Simulation summary

compound, symmetry, case, functional, remark, result
Sr2CoPdO5, "Cmc2_1, orthorhombic", -, HSE, -, theoretical VBM–CBM gap 1.26 eV
K2U2O7, "P2_1/c, monoclinic", -, r2SCAN + spin-orbit coupling, -, "σ/τ (undoped, best-conducting axis, 900 K) 0.00074 ×10¹⁸ per Ω m s; undoped conductivity-to-relaxation-time ratio in the second most conductive principal direction at 900 K 0.00065 ×10¹⁸ per Ω m s; σ3/τ (undoped, 900 K) 0.00024 ×10¹⁸ per Ω m s"
Ti3ZnO, "Pm-3m, cubic", -, the RPA on formation and cohesion (on r2SCAN's orbitals), -, RPA atomization energy per atom 4.63 eV atom⁻¹
Ir4InB4, "P4_2/n, tetragonal", -, r²SCAN, -, average imaginary part of the interband relative permittivity (800–2500 nm) 24
T′-Nd2CuO4, "I4/mmm, tetragonal", -, PBE0, in its own antiferromagnetic order; 4f moments left out, magnetic moment 0.00 μB per atom
MgZnBe2S4, "I-4, tetragonal", -, r2SCAN+rVV10, -, average volume per atom 17.3 Å3/atom
NH4AgBr3, P-4m2, -, r²SCAN, -, average volume per atom 17.1 Å3/atom
La2MoO6, I-42m, "Mo 3d core level, reference: molybdenum, in space group 229", r²SCAN, -, binding energy below the valence band edge 229.73 eV; ΔBE 1.83 eV; core-level binding energy shift due to initial-state effects -0.20 eV; screening contribution to ΔEB 2.03 eV
D022 NbPd3, -, at 600 K, r²SCAN, "metallic, and in good metals electrons carry most of the heat; by r2SCAN, their part is 56 W/(m K) at 300 K; the lattice part leaves out scattering by electrons, so may be too high", lattice thermal conductivity κL in the a direction 5.1 W m⁻¹ K⁻¹; LTC along the b-axis 5.1 W m⁻¹ K⁻¹; phonon thermal conductivity parallel to c 4.2 W m⁻¹ K⁻¹
C9H10N2O4S, P21, -, r2SCAN+rVV10, -, average volume of carbon atoms by Bader partitioning 8.5 Å³; average volume of hydrogen atoms by Bader partitioning 4.8 Å³; average volume of oxygen atoms by Bader partitioning 15.2 Å³; average volume of nitrogen atoms by Bader partitioning 16.8 Å³; average volume of sulfur atoms by Bader partitioning 23.9 Å³
MgCd3O4, "P-43m, cubic", "vacancy on the Cd sublattice, in the growth that favours it most", r2SCAN with HSE06 band edges, -, formation energy at the VBM for charge state +4 2.98 eV; formation energy at the VBM for charge state +1 3.94 eV; formation energy at the VBM for charge state -1 5.52 eV; formation energy at the VBM for charge state -2 7.11 eV
GaGeSbSe, P3m1, -, r2SCAN+rVV10 and r2SCAN, -, maximum longitudinal piezoelectric stress coefficient 0.31 C/m²; piezoelectric coefficient d33 maximized over crystal orientation 10.9 pC/N; maximum piezoelectric strain constant in shear 13.0 pC/N; hydrostatic charge coefficient dh (absolute value) 4.1 pC/N; maximum longitudinal g coefficient 124 mV m/N; max. thickness-mode k² 1.2 %
Pd3B2, "P2_1/c, monoclinic", -, r²SCAN, -, volumetric mass density 9.33 g cm⁻³; formation energy with respect to competing phases 50 meV/atom; cohesive energy 5.14 eV atom⁻¹; N(EF) 0.27 per eV per atom
HfTi3Zn8, "P3m1, trigonal", -, r²SCAN, -, density of states at the Fermi energy 0.47 per eV per atom
Sc2Pd2BiSb, "Pm, monoclinic", -, r2SCAN shifted to the HSE06 gap, -, theoretical optical absorption onset relative to Eg 0.70 eV; energy at which direct absorption first reaches 10 per micrometre 1.18 eV; 589 nm absorption coefficient due to k-conserving transitions 38 per μm; η_max of an ideal 0.5 μm thick solar cell (direct transitions only) 6.1 %
(211)-oriented ThV26 surface, "Im-3m, cubic", -, r²SCAN, -, surface energy 2.41 J/m^2